r2SCAN predicts that Mn3AsN in I4/mcm has a V_zz(As) of 1.94 ×10²¹ V/m², an As-site field-gradient asymmetry parameter of 0.73, an absolute value of the nuclear quadrupole coupling constant of arsenic of 14.6 MHz, a highest NQR transition frequency for As of 7.92 MHz, a V_zz(N) of 0.63 ×10²¹ V/m² and a N-site field-gradient asymmetry parameter of 0.46.

r2SCAN gives Gd4MgIr in F-43m a V_zz(Mg) of 0.49 ×10²¹ V/m², a Mg-site field-gradient asymmetry parameter of 0.11, an absolute value of the nuclear quadrupole coupling constant of magnesium of 2.36 MHz and a highest NQR transition frequency for Mg of 0.706 MHz.